Simulation summary

We ran DFT (r2SCAN) on BaCrThN4 [P21/m] and found that its barium 5p occupation number per atom is 5.9, its barycentre of the filled part of the Ba 5p band referenced to the valence band edge Ev is -11.85 eV, its chromium 3d occupation number per atom is 4.3, its barycentre of the filled part of the Cr 3d band referenced to the valence band edge Ev is -3.21 eV, its thorium 6d occupation number per atom is 1.7 and its barycentre of the filled part of the Th 6d band referenced to the valence band edge Ev is -2.61 eV.
When orthorhombic Sc2MnFeGe2 [No. 72] is calculated with DFT (r2SCAN), the germanium 4s occupation number per atom is 1.4, the occupied Ge 4s band centre relative to EF is -9.08 eV, the germanium 4p occupation number per atom is 3.5 and the occupied Ge 4p band centre relative to EF is -2.88 eV.
When monoclinic SrCaRu [No. 12] is calculated with r²SCAN+rVV10, the ruthenium 4d occupation number per atom is 7.7 and the occupied Ru 4d band centre relative to EF is -2.17 eV.
When CsLi3Sn4Br12 [Im-3] is calculated with r²SCAN+rVV10, the cesium 5p occupation number per atom is 6.0, the barycentre of the filled part of the Cs 5p band referenced to the valence band edge Ev is -8.63 eV, the tin 5s occupation number per atom is 1.9, the barycentre of the filled part of the Sn 5s band referenced to the valence band edge Ev is -5.90 eV, the tin 5p occupation number per atom is 1.5 and the bromine 4p occupation number per atom is 5.5.
When orthorhombic KAgCO3 [No. 73] is calculated with DFT (r2SCAN), the oxygen 2p occupation number per atom is 4.8 and the barycentre of the filled part of the O 2p band referenced to the valence band edge Ev is -3.75 eV.
We ran DFT (r2SCAN) on monoclinic Ca2RhN2 [No. 12] and found that its rhodium 4d occupation number per atom is 7.8, its occupied Rh 4d band centre relative to EF is -3.17 eV, its nitrogen 2p occupation number per atom is 4.4 and its occupied N 2p band centre relative to EF is -3.22 eV.
We ran DFT (r2SCAN) on orthorhombic Pd3Au2B [No. 71] and found that its palladium 4d occupation number per atom is 9.2, its occupied Pd 4d band centre relative to EF is -3.28 eV, its gold 5d occupation number per atom is 9.8, its occupied Au 5d band centre relative to EF is -4.06 eV, its boron 2p occupation number per atom is 2.2 and its occupied B 2p band centre relative to EF is -5.31 eV.
When cubic Ba2ScInO6 [No. 225] is calculated with DFT (r2SCAN), the indium 5p occupation number per atom is 0.7, the occupied In 5p band centre relative to EF is -2.84 eV, the oxygen 2p occupation number per atom is 5.0 and the occupied O 2p band centre relative to EF is -1.52 eV.
We ran DFT (r2SCAN) on orthorhombic CaPdGa2Al [No. 44] and found that its aluminum 3p occupation number per atom is 2.1 and its occupied Al 3p band centre relative to EF is -3.41 eV.
When hexagonal Mn(OH)Br [No. 186] is calculated with r²SCAN+U+rVV10, the manganese 3d occupation number per atom is 5.2, the barycentre of the filled part of the Mn 3d band referenced to the valence band edge Ev is -3.03 eV, the oxygen 2p occupation number per atom is 5.2, the barycentre of the filled part of the O 2p band referenced to the valence band edge Ev is -4.52 eV, the hydrogen 1s occupation number per atom is 0.3 and the barycentre of the filled part of the H 1s band referenced to the valence band edge Ev is -6.88 eV.
We ran DFT (r2SCAN) on orthorhombic Mg2Hg [No. 62] and found that its mercury 5d occupation number per atom is 9.9 and its occupied Hg 5d band centre relative to EF is -8.14 eV.
When orthorhombic CmSb3O9 [No. 63] is calculated with DFT (r2SCAN), the antimony 5p occupation number per atom is 1.1, the barycentre of the filled part of the Sb 5p band referenced to the valence band edge Ev is -4.82 eV, the oxygen 2p occupation number per atom is 5.0 and the barycentre of the filled part of the O 2p band referenced to the valence band edge Ev is -2.53 eV.
We ran r²SCAN+rVV10 on orthorhombic Cs2CaCl3F [No. 71] and found that its cesium 5p occupation number per atom is 6.0, its barycentre of the filled part of the Cs 5p band referenced to the valence band edge Ev is -5.69 eV, its chlorine 3p occupation number per atom is 5.8, its barycentre of the filled part of the Cl 3p band referenced to the valence band edge Ev is -0.59 eV, its fluorine 2p occupation number per atom is 5.8 and its barycentre of the filled part of the F 2p band referenced to the valence band edge Ev is -1.69 eV.
When monoclinic BiMnO(PO4) [No. 14] is calculated with r²SCAN+U, the bismuth 6s occupation number per atom is 1.8, the barycentre of the filled part of the Bi 6s band referenced to the valence band edge Ev is -9.02 eV, the bismuth 6p occupation number per atom is 1.3, the barycentre of the filled part of the Bi 6p band referenced to the valence band edge Ev is -4.52 eV, the manganese 3d occupation number per atom is 5.2 and the barycentre of the filled part of the Mn 3d band referenced to the valence band edge Ev is -2.12 eV.
When cubic ZrNb2Ir [No. 216] is calculated with DFT (r2SCAN), the zirconium 4d occupation number per atom is 3.1, the occupied Zr 4d band centre relative to EF is -2.25 eV, the niobium 4d occupation number per atom is 4.3, the occupied Nb 4d band centre relative to EF is -1.86 eV, the iridium 5d occupation number per atom is 7.8 and the occupied Ir 5d band centre relative to EF is -3.37 eV.
We ran DFT (r2SCAN) on orthorhombic HfTiSi4 [No. 38] and found that its hafnium 5d occupation number per atom is 3.5, its occupied Hf 5d band centre relative to EF is -3.37 eV, its titanium 3d occupation number per atom is 3.2, its occupied Ti 3d band centre relative to EF is -2.60 eV, its silicon 3p occupation number per atom is 2.8 and its occupied Si 3p band centre relative to EF is -4.49 eV.